Task: estimate the r2SCAN meta-GGA result for orthorhombic GeV₂O₄(OH)₂ (No. 62).
Answer: cell volume V (Z = 4) 399.5 Å³

Task: estimate the WC result for tetragonal Sc₅Sb₄S (No. 87).
Answer: unit-cell volume 463.1 Å³ and number of formula units Z 2

Q: What does r2SCAN meta-GGA give for TiVC2 (P4/nmm)?
A: The cell volume (8 atoms) is 76.00 Å³.

Q: What does r2SCAN meta-GGA give for t-lanthanum niobate?
A: The volume of the conventional unit cell is 339.6 Å³ and the number of atoms in the cell is 24.

Q: What does revTPSS give for hcp cadmium?
A: The volume of the unit cell is 41.58 Å³ and the number of atoms in the cell is 2.

Q: What does PET-OMat-S (machine-learned potential) give for hexagonal Cs₃HBr₂ (No. 187)?
A: The unit cell volume (Z = 1) is 272.3 Å³ and the volume per atom is 45.39 Å³.

Q: What does MACE-MPA-0 (machine-learned potential) give for pyrochlore lead pyrotantalate?
A: The cell volume is 1261 Å³, the number of formula units Z is 8 and the volume per atom is 14.33 Å³.

Task: estimate the GGA-PBEsol result for D019 Fe₃Ge (No. 194).
Answer: cell volume 91.84 Å³ and number of formula units Z 2

Q: What does r2SCAN meta-GGA give for monoclinic GaAlO₃?
A: The unit cell volume is 200.3 Å³, the number of atoms in the cell is 20 and the volume per atom is 10.01 Å³.

Task: estimate the rev-vdW-DF2 result for Mo4STe7 (P3m1).
Answer: conventional cell volume (12 atoms) 291.4 Å³

Q: What does r2SCAN meta-GGA give for rhombohedral NdCdPO (No. 166)?
A: The unit cell volume (hexagonal axes) is 472.8 Å³ and the number of formula units Z is 6.

Task: estimate the r2SCAN meta-GGA result for rhombohedral Zn₂SbBr (No. 166).
Answer: conventional cell volume (hexagonal axes, 12 atoms) 282.8 Å³

Q: What does r2SCAN meta-GGA give for cubic GeO₂ (germania) (No. 225)?
A: The unit cell volume is 107.1 Å³ and the number of atoms in the cell is 12.

Q: What does r2SCAN meta-GGA give for B2 WMo (Pm-3m)?
A: The unit cell volume is 31.53 Å³ and the number of atoms in the cell is 2.

Task: estimate the GGA-PBE result for trigonal Ti₄Al₂CN (No. 164).
Answer: volume of the conventional unit cell (Z = 1) 109.1 Å³

Q: What does GFN1-xTB (tight binding) give for rhombohedral Ga₄AlPAs₄ (No. 160)?
A: The cell volume (hexagonal axes) is 696.0 Å³ and the number of formula units Z is 3.

Q: What does PBE+U give for BeGd2Ge3 (Fmmm)?
A: The volume of the unit cell is 949.9 Å³ and the number of formula units Z is 8.

Task: estimate the HSE06 hybrid DFT result for orthorhombic SrPtAgGe₂ (No. 22).
Answer: conventional cell volume 412.3 Å³ and number of formula units Z 4

Q: What does r2SCAN meta-GGA give for monoclinic Mg₂H(BH₄)₃ (No. 5)?
A: The unit cell volume (Z = 2) is 536.8 Å³ and the volume per atom is 14.91 Å³.

Q: What does HSE06 hybrid DFT give for orthorhombic TaIr (No. 62) (remark: doubtful: it relaxed to a cell whose proportions differ from the given one's by over 8%)?
A: The conventional cell volume is 132.4 Å³ and the number of formula units Z is 4.

Q: What does r2SCAN meta-GGA give for tetragonal IrPd₂NiGe₂ (No. 115)?
A: The unit cell volume (6 atoms) is 87.42 Å³.

Q: What does r2SCAN+D3(BJ) give for orthorhombic MgZn₂Te₃ (No. 44)?
A: The unit cell volume (12 atoms) is 356.6 Å³ and the volume per atom is 29.72 Å³.

Q: What does r2SCAN meta-GGA give for rhombohedral Y₂Ga₂Al₃As₇ (No. 160)?
A: The unit cell volume (hexagonal axes) is 1077 Å³, the number of atoms in the cell is 42 and the volume per atom is 25.63 Å³.

Task: estimate the GGA-PBEsol result for tetragonal Ag₂ZnPbTe₄ (No. 82).
Answer: unit-cell volume (Z = 2) 510.9 Å³